Calculated properties

Task: estimate the HSE06+SOC result for n-type conduction in In2Se3 [P-3m1, #164].
Answer: Seebeck coefficient at 300 K and a carrier concentration of 1e+18 cm⁻³ -419 μV K⁻¹, Seebeck coefficient at 300 K and a carrier concentration of 1e+19 cm⁻³ -227 μV K⁻¹ and Seebeck coefficient at 300 K and a carrier concentration of 1e+20 cm⁻³ -77 μV K⁻¹

Q: What does HSE06+SOC give for n-type conduction in GaTaO4 [I41md, #109]?
A: The Seebeck coefficient at 300 K and a carrier concentration of 1e+18 cm⁻³ is -499 μV K⁻¹, the Seebeck coefficient at 300 K and a carrier concentration of 1e+19 cm⁻³ is -303 μV K⁻¹, the Seebeck coefficient at 300 K and a carrier concentration of 1e+20 cm⁻³ is -126 μV K⁻¹ and the Seebeck coefficient at 300 K and a carrier concentration of 1e+21 cm⁻³ is -33 μV K⁻¹.

Task: estimate the r2SCAN+SOC result for holes in CsAlBr4 [Pnma, #62].
Answer: Seebeck coefficient at 300 K and a carrier concentration of 1e+18 cm⁻³ 663 μV K⁻¹, Seebeck coefficient at 300 K and a carrier concentration of 1e+19 cm⁻³ 465 μV K⁻¹, Seebeck coefficient at 300 K and a carrier concentration of 1e+20 cm⁻³ 269 μV K⁻¹ and Seebeck coefficient at 300 K and a carrier concentration of 1e+21 cm⁻³ 90 μV K⁻¹

Q: What does HSE06+SOC give for n-type conduction in Sn(PF6)F [P1, #1]?
A: The Seebeck coefficient at 300 K and a carrier concentration of 1e+18 cm⁻³ is -563 μV K⁻¹, the Seebeck coefficient at 300 K and a carrier concentration of 1e+19 cm⁻³ is -366 μV K⁻¹, the Seebeck coefficient at 300 K and a carrier concentration of 1e+20 cm⁻³ is -179 μV K⁻¹ and the Seebeck coefficient at 300 K and a carrier concentration of 1e+21 cm⁻³ is -57 μV K⁻¹.

Q: What does HSE06+SOC give for holes in YSc3(BO3)4 [P-1, #2]?
A: The Seebeck coefficient at 300 K and a carrier concentration of 1e+18 cm⁻³ is 730 μV K⁻¹, the Seebeck coefficient at 300 K and a carrier concentration of 1e+19 cm⁻³ is 532 μV K⁻¹, the Seebeck coefficient at 300 K and a carrier concentration of 1e+20 cm⁻³ is 338 μV K⁻¹ and the Seebeck coefficient at 300 K and a carrier concentration of 1e+21 cm⁻³ is 162 μV K⁻¹.

Q: What does HSE06+SOC give for holes in La(H2PO2)3 [P-1, #2]?
A: The Seebeck coefficient at 300 K and a carrier concentration of 1e+18 cm⁻³ is 623 μV K⁻¹, the Seebeck coefficient at 300 K and a carrier concentration of 1e+19 cm⁻³ is 425 μV K⁻¹, the Seebeck coefficient at 300 K and a carrier concentration of 1e+20 cm⁻³ is 232 μV K⁻¹ and the Seebeck coefficient at 300 K and a carrier concentration of 1e+21 cm⁻³ is 70 μV K⁻¹.

Task: estimate the r2SCAN+SOC result for n-type conduction in Rb3CuO2 [P21/c, #14].
Answer: Seebeck coefficient at 300 K and a carrier concentration of 1e+18 cm⁻³ -457 μV K⁻¹, Seebeck coefficient at 300 K and a carrier concentration of 1e+19 cm⁻³ -263 μV K⁻¹, Seebeck coefficient at 300 K and a carrier concentration of 1e+20 cm⁻³ -97 μV K⁻¹ and Seebeck coefficient at 300 K and a carrier concentration of 1e+21 cm⁻³ -16 μV K⁻¹

Q: What does r2SCAN+SOC give for electrons in BaZn(CO3)2 [R-3]?
A: The Seebeck coefficient at 300 K and a carrier concentration of 1e+18 cm⁻³ is -471 μV K⁻¹, the Seebeck coefficient at 300 K and a carrier concentration of 1e+19 cm⁻³ is -276 μV K⁻¹, the Seebeck coefficient at 300 K and a carrier concentration of 1e+20 cm⁻³ is -108 μV K⁻¹ and the Seebeck coefficient at 300 K and a carrier concentration of 1e+21 cm⁻³ is -28 μV K⁻¹.

Task: estimate the HSE06+SOC result for electrons in Ba3SiO [Pnma].
Answer: Seebeck coefficient at 300 K and a carrier concentration of 1e+18 cm⁻³ -381 μV K⁻¹, Seebeck coefficient at 300 K and a carrier concentration of 1e+19 cm⁻³ -196 μV K⁻¹, Seebeck coefficient at 300 K and a carrier concentration of 1e+20 cm⁻³ -75 μV K⁻¹ and Seebeck coefficient at 300 K and a carrier concentration of 1e+21 cm⁻³ -33 μV K⁻¹

Task: estimate the r2SCAN+SOC result for electrons in Hg3BeTe4 [P-43m] (remark: The undoped crystal's own electrons and holes change the coefficient by 10 μV/K or more up to 10¹⁸ per cm³ at 600 K and up to 10¹⁸ at 900 K, and the second set's often at heavier doping and lower temperature too. Those values hang on the gap, and on giving electrons and holes the same relaxation time. r2SCAN usually makes a gap too narrow. HSE06 gives these bands a gap of 0.63 eV).
Answer: Seebeck coefficient at 300 K and a carrier concentration of 1e+18 cm⁻³ -120 μV K⁻¹ and Seebeck coefficient at 300 K and a carrier concentration of 1e+19 cm⁻³ -43 μV K⁻¹

Task: estimate the r2SCAN+SOC result for holes in CaTiO3 [Imma, #74].
Answer: Seebeck coefficient at 300 K and a carrier concentration of 1e+18 cm⁻³ 646 μV K⁻¹, Seebeck coefficient at 300 K and a carrier concentration of 1e+19 cm⁻³ 448 μV K⁻¹, Seebeck coefficient at 300 K and a carrier concentration of 1e+20 cm⁻³ 252 μV K⁻¹ and Seebeck coefficient at 300 K and a carrier concentration of 1e+21 cm⁻³ 91 μV K⁻¹

Task: estimate the HSE06+SOC result for n-type conduction in double perovskite Ca2MgWO6.
Answer: Seebeck coefficient at 300 K and a carrier concentration of 1e+18 cm⁻³ -571 μV K⁻¹, Seebeck coefficient at 300 K and a carrier concentration of 1e+19 cm⁻³ -374 μV K⁻¹, Seebeck coefficient at 300 K and a carrier concentration of 1e+20 cm⁻³ -197 μV K⁻¹ and Seebeck coefficient at 300 K and a carrier concentration of 1e+21 cm⁻³ -109 μV K⁻¹

Task: estimate the HSE06+SOC result for n-type conduction in SrSi6N8 [Imm2, #44].
Answer: Seebeck coefficient at 300 K and a carrier concentration of 1e+18 cm⁻³ -563 μV K⁻¹, Seebeck coefficient at 300 K and a carrier concentration of 1e+19 cm⁻³ -365 μV K⁻¹, Seebeck coefficient at 300 K and a carrier concentration of 1e+20 cm⁻³ -173 μV K⁻¹ and Seebeck coefficient at 300 K and a carrier concentration of 1e+21 cm⁻³ -41 μV K⁻¹

Q: What does HSE06+SOC give for n-type conduction in C14H26CdN2O12 [P-1, #2] (remark: The electrons are so heavy that they may hop rather than move in bands, which the calculation assumes)?
A: The Seebeck coefficient at 300 K and a carrier concentration of 1e+18 cm⁻³ is -697 μV K⁻¹, the Seebeck coefficient at 300 K and a carrier concentration of 1e+19 cm⁻³ is -498 μV K⁻¹, the Seebeck coefficient at 300 K and a carrier concentration of 1e+20 cm⁻³ is -299 μV K⁻¹ and the Seebeck coefficient at 300 K and a carrier concentration of 1e+21 cm⁻³ is -92 μV K⁻¹.

Task: estimate the r2SCAN+SOC result for holes in LuIrSi [Pnma, #62] (remark: The undoped crystal's own electrons and holes change the coefficient by 10 μV/K or more up to 10²¹ per cm³ at 300 K, up to 10²¹ at 600 K and up to 10²¹ at 900 K, and the second set's often at heavier doping and lower temperature too. Those values, of which some even have their sign reversed, hang on the overlap, and on giving electrons and holes the same relaxation time. HSE06 gives these bands no gap).
Answer: Seebeck coefficient at 300 K and a carrier concentration of 1e+18 cm⁻³ -5 μV K⁻¹, Seebeck coefficient at 300 K and a carrier concentration of 1e+19 cm⁻³ -5 μV K⁻¹, Seebeck coefficient at 300 K and a carrier concentration of 1e+20 cm⁻³ -5 μV K⁻¹ and Seebeck coefficient at 300 K and a carrier concentration of 1e+21 cm⁻³ -5 μV K⁻¹

Q: What does HSE06+SOC give for electrons in GeRuSe [Pmn21]?
A: The Seebeck coefficient at 300 K and a carrier concentration of 1e+18 cm⁻³ is -487 μV K⁻¹, the Seebeck coefficient at 300 K and a carrier concentration of 1e+19 cm⁻³ is -294 μV K⁻¹, the Seebeck coefficient at 300 K and a carrier concentration of 1e+20 cm⁻³ is -137 μV K⁻¹ and the Seebeck coefficient at 300 K and a carrier concentration of 1e+21 cm⁻³ is -43 μV K⁻¹.

Task: estimate the r2SCAN+SOC result for n-type conduction in CuScAs2O7 [C2, #5] (remark: The undoped crystal's own electrons and holes change the coefficient by 10 μV/K or more up to 10¹⁸ per cm³ at 600 K and up to 10¹⁹ at 900 K, and the second set's often at heavier doping and lower temperature too. Those values hang on the gap, and on giving electrons and holes the same relaxation time. r2SCAN usually makes a gap too narrow. HSE06 gives these bands a gap of 2.11 eV).
Answer: Seebeck coefficient at 300 K and a carrier concentration of 1e+18 cm⁻³ -398 μV K⁻¹, Seebeck coefficient at 300 K and a carrier concentration of 1e+19 cm⁻³ -208 μV K⁻¹ and Seebeck coefficient at 300 K and a carrier concentration of 1e+20 cm⁻³ -66 μV K⁻¹

Q: What does r2SCAN+SOC give for electrons in BaCa2Y6O12 [P-6]?
A: The Seebeck coefficient at 300 K and a carrier concentration of 1e+18 cm⁻³ is -544 μV K⁻¹, the Seebeck coefficient at 300 K and a carrier concentration of 1e+19 cm⁻³ is -348 μV K⁻¹, the Seebeck coefficient at 300 K and a carrier concentration of 1e+20 cm⁻³ is -169 μV K⁻¹ and the Seebeck coefficient at 300 K and a carrier concentration of 1e+21 cm⁻³ is -13 μV K⁻¹.

Task: estimate the r2SCAN+SOC result for holes in CuPt2S4 [P2/m, #10] (remark: The undoped crystal's own electrons and holes change the coefficient by 10 μV/K or more up to 10¹⁹ per cm³ at 600 K and up to 10²⁰ at 900 K, and the second set's often at heavier doping and lower temperature too. Those values, of which some even have their sign reversed, hang on the gap, and on giving electrons and holes the same relaxation time. r2SCAN usually makes a gap too narrow. HSE06 gives these bands a gap of 0.98 eV).
Answer: Seebeck coefficient at 300 K and a carrier concentration of 1e+18 cm⁻³ 496 μV K⁻¹, Seebeck coefficient at 300 K and a carrier concentration of 1e+19 cm⁻³ 303 μV K⁻¹, Seebeck coefficient at 300 K and a carrier concentration of 1e+20 cm⁻³ 138 μV K⁻¹ and Seebeck coefficient at 300 K and a carrier concentration of 1e+21 cm⁻³ 86 μV K⁻¹

Q: What does HSE06+SOC give for holes in Bi2ScAlO6 [P21/c, #14]?
A: The Seebeck coefficient at 300 K and a carrier concentration of 1e+18 cm⁻³ is 597 μV K⁻¹, the Seebeck coefficient at 300 K and a carrier concentration of 1e+19 cm⁻³ is 399 μV K⁻¹, the Seebeck coefficient at 300 K and a carrier concentration of 1e+20 cm⁻³ is 209 μV K⁻¹ and the Seebeck coefficient at 300 K and a carrier concentration of 1e+21 cm⁻³ is 71 μV K⁻¹.

Task: estimate the HSE06+SOC result for holes in BiInO3 [R3c].
Answer: Seebeck coefficient at 300 K and a carrier concentration of 1e+18 cm⁻³ 768 μV K⁻¹, Seebeck coefficient at 300 K and a carrier concentration of 1e+19 cm⁻³ 570 μV K⁻¹, Seebeck coefficient at 300 K and a carrier concentration of 1e+20 cm⁻³ 372 μV K⁻¹ and Seebeck coefficient at 300 K and a carrier concentration of 1e+21 cm⁻³ 175 μV K⁻¹

Task: estimate the r2SCAN+SOC result for n-type conduction in Bi3O5 [P-1, #2].
Answer: Seebeck coefficient at 300 K and a carrier concentration of 1e+18 cm⁻³ -649 μV K⁻¹, Seebeck coefficient at 300 K and a carrier concentration of 1e+19 cm⁻³ -452 μV K⁻¹, Seebeck coefficient at 300 K and a carrier concentration of 1e+20 cm⁻³ -260 μV K⁻¹ and Seebeck coefficient at 300 K and a carrier concentration of 1e+21 cm⁻³ -96 μV K⁻¹

Q: What does r2SCAN+SOC give for holes in AgSnF5 [C2/c] (remark: The holes are so heavy that they may hop rather than move in bands, which the calculation assumes)?
A: The Seebeck coefficient at 300 K and a carrier concentration of 1e+18 cm⁻³ is 811 μV K⁻¹, the Seebeck coefficient at 300 K and a carrier concentration of 1e+19 cm⁻³ is 613 μV K⁻¹, the Seebeck coefficient at 300 K and a carrier concentration of 1e+20 cm⁻³ is 415 μV K⁻¹ and the Seebeck coefficient at 300 K and a carrier concentration of 1e+21 cm⁻³ is 222 μV K⁻¹.

Task: estimate the r2SCAN+SOC result for holes in rhombohedral AgTaO3 [R3c, #161].
Answer: Seebeck coefficient at 300 K and a carrier concentration of 1e+18 cm⁻³ 770 μV K⁻¹, Seebeck coefficient at 300 K and a carrier concentration of 1e+19 cm⁻³ 571 μV K⁻¹, Seebeck coefficient at 300 K and a carrier concentration of 1e+20 cm⁻³ 374 μV K⁻¹ and Seebeck coefficient at 300 K and a carrier concentration of 1e+21 cm⁻³ 182 μV K⁻¹